First-principles data

At the r2SCAN+U level, Mn<sub>3</sub>Cr<sub>2</sub>V(PO<sub>4</sub>)<sub>6</sub> [P1] shows a C<sub>24</sub> of 0.9 GPa, a C<sub>25</sub> of -19.6 GPa, a C<sub>26</sub> of -13.2 GPa, a C<sub>34</sub> of -10.3 GPa, a C<sub>35</sub> of -17.3 GPa and a C<sub>36</sub> of -12.3 GPa.
According to DFT-r2SCAN, NbRuZn<sub>4</sub> [F-43m] (remark: metallic, and in good metals electrons carry most of the heat) has a ratio of bulk modulus to shear modulus of 2.07, a longitudinal sound velocity v<sub>L</sub> of 5.52 km/s, a transverse acoustic velocity of 2.99 km/s, a mean sound speed of 3.34 km/s, a Debye temperature θ<sub>D</sub> of 415 K and a κ<sub>L</sub>,min of 1.1 W/mK.
According to DFT-r2SCAN, a (10-10)-oriented surface of SnNbS<sub>2</sub> [P6<sub>3</sub>/mmc] (Nb termination above Sn<sub>2</sub>S<sub>4</sub>) has a Nb surface-atom displacement along the outward normal, referenced to the slab center of -0.02 Å.
At the DFT-HSE06 level, LiCdAlF<sub>6</sub> [P-6c2] shows a computed direct band gap of 7.66 eV.
According to r2SCAN+rVV10, C12H6N2S3 [P-1] has a mean atoms-in-molecules (AIM) basin volume for C of 10.0 Å3, a mean atoms-in-molecules (AIM) basin volume for H of 6.5 Å3, a mean atoms-in-molecules (AIM) basin volume for N of 15.7 Å3 and a mean atoms-in-molecules (AIM) basin volume for S of 26.3 Å3.
At the DFT-r2SCAN level, Cs<sub>2</sub>Zn<sub>3</sub>AcF<sub>12</sub> [R-3m] shows a volume magnetization μ<sub>0M</sub> of 0.040 T and a spin polarisation at the Fermi level of -99 %.
At the DFT-r2SCAN level, MnAl<sub>2</sub> [Pnma] shows an ω<sub>p</sub> of 2.46 eV, an rms Fermi velocity ⟨v_F²⟩^(1/2) of 2.99 ×10⁵ m/s, a figure of merit ρ<sub>0λ</sub> of 26.0 ×10⁻¹⁶ Ω m², a plasma frequency along the direction where it is lowest of 2.22 eV, a maximum plasma energy ħω_p of 2.70 eV and a ρλ product along the best axis of 22.0 ×10⁻¹⁶ Ω m².
According to DFT-r2SCAN, Mn3CoRu2As3 [Amm2] has a 3d orbital population per Mn atom (occupied states) of 5.5, an occupied Mn 3d band center relative to the Fermi level of -3.33 eV, a 3d orbital population per Co atom (occupied states) of 8.0, an occupied Co 3d band center relative to the Fermi level of -1.93 eV, a 4d orbital population per Ru atom (occupied states) of 7.5 and an occupied Ru 4d band center relative to the Fermi level of -2.76 eV.